compound  symmetry  case  functional  direction-averaged lattice contribution to the thermal conductivity at 300 K from Boltzmann transport theory at the r2SCAN level [W/m-K]  r2SCAN average phonon linewidth-to-frequency ratio at 300 K [%]  relative coherence contribution to the lattice thermal conductivity at 300 K (BTE, r2SCAN) [%]
Mg18O17(O2)  P-3m1  temperature: 300  Boltzmann equation in r²SCAN  30.40  0.8  8.08